{"formula": "LiCuO (lithium copper oxide)", "sg": "I4_1/acd", "xc": "r2SCAN", "total magnetic moment per atom [μB per atom]": 0.00}
{"formula": "C2N2", "sg": "Pbca", "xc": "HSE06", "theoretical VBM–CBM gap [eV]": 5.91}
{"formula": "LaFe2Al2B (lanthanum iron aluminum boride)", "sg": "P4/mmm", "xc": "r2SCAN", "bulk modulus B [GPa]": 98}
{"formula": "intermetallic La5AgIn4", "sg": "P4/mmm", "xc": "v2-sregTM", "density of states within about 0.2 eV of the Fermi energy [states/eV per atom]": 0.832}
{"formula": "ordered PbS0.5Se0.5", "sg": "P4/mmm", "case": "neutral S vacancy defect (VS), 32-atom supercell, referenced to the pure elements", "xc": "PET-OMat-S (machine-learned potential)", "energy of formation [eV]": 2.12}
{"formula": "Pb2YAgTe4 (lead yttrium silver telluride)", "sg": "Cmmm", "xc": "r2SCAN+rVV10", "volumetric mass density [g/cm³]": 7.38, "decomposition energy ΔE_d (compound minus competing phases) [meV/atom]": 53, "E_coh [eV/atom]": 3.70}
{"formula": "Sr6PdAu", "sg": "R-3", "xc": "r2SCAN", "total spin moment (SOC included) [μB per formula unit]": 0.42}
{"formula": "Ni6B2P", "sg": "Immm", "xc": "r2SCAN", "perceptual lightness L*": 78, "a*": -1, "CIELAB b*": 4, "chroma (C*_ab)": 4}
{"formula": "Cs2Pb2STe2", "sg": "C2/m", "xc": "WC", "remark": "doubtful: it includes the strain energy of another functional's geometry", "E_f [eV/atom]": -0.79}
{"formula": "intermetallic Ta2NbRu", "sg": "P4/mmm", "xc": "r2SCAN", "bulk modulus B [GPa]": 232}
{"formula": "NaLa2AgSe4 (sodium lanthanum silver selenide)", "sg": "P2/m", "xc": "r2SCAN+rVV10", "average net Bader charge per Na atom [e]": 0.85, "average net Bader charge per Ag atom [e]": 0.41, "average net Bader charge per La atom [e]": 1.83, "average net Bader charge per Se atom [e]": -1.23}
{"formula": "YTiP2", "sg": "R-3m", "xc": "PET-MAD-S 1.6 (machine-learned potential)", "lowest zone-center optical phonon frequency (negative if imaginary) [cm⁻¹]": 153.2}